beta-gallium oxide, complex of Ti incorporated on the Ga sublattice and an O-site vacancy / HSE06 / charge-state transition level (3+/+) referenced to the VBM: 2.58 eV / charge-state transition level (3+/+) under the CBM: 1.61 eV / charge-state transition level (+/0) referenced to the VBM: 3.32 eV / charge-state transition level (+/0) under the CBM: 0.86 eV
orthorhombic Li₃Ni₂RuO₆ (Fddd) / r2SCAN+U / G: 74 GPa / modulus of elasticity in tension: 187 GPa
La2Au4Sn3Ge (P-4m2) / r²SCAN / unscreened Drude plasma energy: 4.16 eV / minimum unscreened ħω_p over polarizations: 3.26 eV / lowest-energy plasmon: 11.93 eV / quasi-static Q_LSPR (−ε1/ε2) at 633 nm: 0.06 / solar energy absorption of an opaque layer: 40 % / VLT (10 nm film): 22 %
rhombohedral thulium aluminum borate (TmAl₃(BO₃)₄) (R32) / r²SCAN (remark: signs depend on the cell's orientation) / piezoelectric coefficient d11: -5.0 pC/N / piezoelectric coefficient d14: 7.7 pC/N
paralstonite barium calcium carbonate, La incorporated on the Ca sublattice, in the growth environment that most promotes this defect / r2SCAN with HSE06 band edges / formation energy (charge +1, Fermi level at VBM): -2.75 eV / formation energy (charge 0, Fermi level at VBM): 2.12 eV / formation energy (charge -1, Fermi level at VBM): 5.57 eV
trigonal MgNi₂O₃ (P3̄m1) / r²SCAN / magnetic transition temperature (MFA): 384 K / Weiss temperature: -247 K / maximum spin wave speed c_max: 34 km s⁻¹ / slowest spin-wave velocity vsw: 14 km s⁻¹
BaCaSn (Pnma), at 600 K / r²SCAN / median phonon MFP for thermal transport: 14 nm / median group velocity vg of the heat carriers: 1.8 km s⁻¹ / median relaxation time of heat-carrying phonons: 7.1 ps
PdGa/germanium(110) / r²SCAN / interfacial energy per unit area (γ_int): 0.89 J/m^2
amorphous Al2O3, Mg on Al's site, mean over sites / r²SCAN (remark: the same calculation in HSE06 failed its lab check; a learned potential made the glass) / charge-state transition level (0/-) referenced to the VBM: 0.24 eV
SnReCl6 (P-3) / r2SCAN+rVV10 / bulk modulus: 14 GPa
monoclinic La₈CuAl₂ (C2/m) / r²SCAN / average QTAIM charge of La: 0.62 e / average QTAIM charge of Cu: -1.65 e / average QTAIM charge of Al: -1.64 e
Zr3RhPt2ZnIn2 (Amm2) / r²SCAN / number of electrons in occupied 3d states per Zn atom: 9.9 / centre of gravity of the occupied Zn 3d states with respect to the Fermi energy: -7.17 eV / number of electrons in occupied 5s states per In atom: 1.1 / centre of gravity of the occupied In 5s states with respect to the Fermi energy: -6.23 eV / number of electrons in occupied 5p states per In atom: 2.4 / centre of gravity of the occupied In 5p states with respect to the Fermi energy: -2.91 eV
tetragonal Cr₂Pd₉Ag (P4/mmm) / r²SCAN (remark: metallic, and in good metals electrons carry most of the heat) / bulk modulus divided by modulus of rigidity: 3.11 / longitudinal speed of sound: 4.67 km s⁻¹ / transverse elastic wave velocity vt: 2.22 km s⁻¹ / Debye-averaged speed of sound: 2.50 km s⁻¹ / Debye characteristic temperature: 301 K / minimum lattice thermal conductivity: 0.83 W/(m·K)
Y2ScCu4Ge2Si2 (Immm) / r²SCAN / main component Vzz of the EFG tensor at Y: 3.40 ×10²¹ V/m² / asymmetry parameter of the electric field gradient at Y: 0.06 / main component Vzz of the EFG tensor at Sc: -1.53 ×10²¹ V/m² / asymmetry parameter of the electric field gradient at Sc: 0.67 / Sc quadrupolar coupling magnitude: 8.15 MHz / highest nuclear quadrupole resonance frequency of scandium: 1.66 MHz
tetragonal KNaSmNbO₅ (P4/nmm) / r²SCAN / cell volume per atom: 15 Å3/atom
monoclinic WCo₄Rh₄ (Cm), (100) in-plane biaxial strain of -1% / HSE06 / magnetic moment: 1.0 Bohr magnetons per atom
monoclinic TlNpSe₂Cl (P2₁/m) / r2SCAN+rVV10 / VB1–VB2 splitting in the spin channel of the VBM: 0.00 eV
Y2Se3 (C2/c) / r2SCAN+rVV10 / bulk modulus: 50 GPa
tetragonal aluminum tantalate (AlTaO₄) (I4₁md), Ti incorporated on the Ta sublattice / r2SCAN with HSE06 band edges (remark: further charges may be stable) / ZPL position for electron capture by a center of charge 0: 3.38 eV / relaxation energy E_rel (electron capture, initial charge 0): 1.45 eV / ⟨ħω⟩ (e⁻ capture, initial q = 0): 61 meV / lower bound on the Huang–Rhys factor S for electron capture in charge state 0: 23.5 / classical electron capture barrier ΔEb (initial charge 0): 0.65 eV / emission peak energy for radiative electron capture in charge state 0: 1.93 eV
monoclinic K₂Co(C₂O₄)₂·6H₂O (P2₁/c) / r2SCAN+U+rVV10 / first-neighbor distance r(H–O): 0.97 Å / first-neighbor distance r(C–O): 1.24 Å / first-neighbor distance r(Co–O): 2.06 Å / first-neighbor distance r(K–O): 2.74 Å
rhombohedral Pd₃SbO₈ (R3̄m) / r²SCAN / real part of the dielectric function at 633 nm: 9.5 / imaginary part of the dielectric constant at a wavelength of 633 nm: 0.66
monoclinic GaAl₂P₃ (Cc) / r2SCANh / static εr: 10
hexagonal-diamond germanium (P6₃/mmc), (112̄0) in-plane biaxial strain of -1.2% / rSCAN / energy difference ΔE with respect to the unstrained lattice: 3.642 meV/atom / mean biaxial stress (tension positive): -2.139 GPa
Ti2TaBi (P4/mmm) / MS-B86bl / ΔEf: -0.1 eV atom⁻¹
amorphous Ga₁₈Se₃₃S₄₉ (at.%) / r2SCAN+rVV10 (remark: a learned potential made the glass) / ρ: 3.38 g/cm³
rhombohedral SrCa₈Pd₆ (R3̄) / r²SCAN / ε2^inter(0.5 eV): 34 / ε2^inter(0.75 eV): 41 / ε2^inter(1 eV): 51 / ε2^inter(1.25 eV): 30 / ε2^inter(1.5 eV): 16 / ε2^inter(2 eV): 8.9
monoclinic yttrium carbodiimide (Y₂(CN₂)₃) (C2/m), S incorporated on the N sublattice, Wyckoff position 4i (0.01, 0, 0.24), chemical potentials set by the decomposition products / r2SCAN with HSE06 band edges / formation energy (charge +1, Fermi level at VBM): 1.49 eV / formation energy (charge 0, Fermi level at VBM): 4.19 eV / formation energy (charge -1, Fermi level at VBM): 6.21 eV
Fm-3m Pt(111) on Fm-3m Ir(111), fit 2 / r2SCAN+rVV10 / interface separation energy: 4.28 J/m^2 / shortest distance across the interface: 2.57 Å / contact potential difference V_CPD: 0.269 eV
tetragonal HfIr₂ (I4₁/amd) / r²SCAN / ε2^inter(3 eV): 23 / ε2^inter(5 eV): 15
orthorhombic TaV₁₄Mo (Cmmm) / r²SCAN / ΔEf: 0.0 eV atom⁻¹
orthorhombic Pb₆Sb₂O₁₃ (Imm2) / r²SCAN / cell volume per atom: 15 Å3/atom
monoclinic Hg₂P₃Cl (C2/c), S incorporated on the Cl sublattice, in the growth environment that most promotes this defect / r2SCAN with HSE06 band edges / defect formation energy E^f for a mid-gap Fermi level: 0.70 eV